{"formula": "Mg2CdZnS4", "sg": "I-42m", "case": "Zn vacancy", "xc": "r2SCAN with HSE06 band edges", "remark": "further charges may be stable", "zero-phonon line (ZPL) for electron capture at q = -1 [eV]": 1.51, "reorganisation energy λ for electron capture by a centre of charge -1 [eV]": 0.55, "mean phonon energy of the q → q − 1 electron-capture transition with q = -1 [meV]": 31, "lower limit on the Huang–Rhys factor for electron capture by a center of charge -1": 18.0, "classical electron capture barrier ΔEb (initial charge -1) [eV]": 0.41, "emission maximum assuming radiative electron capture by a center of charge -1 [eV]": 0.96}